First-principles data

Task: estimate the r2SCAN+U result for VAlGaF6 (space group P312).
Answer: vibrational entropy (50 K) 30.6 J/(mol K), vibrational entropy (100 K) 75.6 J/(mol K), vibrational entropy (200 K) 159.3 J/(mol K), vibrational entropy (298 K) 226.8 J/(mol K), vibrational entropy (600 K) 367.2 J/(mol K) and vibrational entropy (1000 K) 478.8 J/(mol K)